Simulation summary

optB86b-vdW gives CsYHgSe₃ in Cmcm a volume of the conventional unit cell (24 atoms) of 738.5 Å³.
r2SCAN+rVV10 gives AcSnBr in P4/nmm a conventional cell volume (6 atoms) of 189.5 Å³.
r2SCAN predicts that TcAsP3 in P-1 has a unit-cell volume (Z = 2) of 167.3 Å³.
PBE gives LaBi₂TiO₆ in R3 a conventional cell volume (hexagonal axes) of 457.0 Å³, a number of formula units Z of 3 and a volume per atom of 15.23 Å³.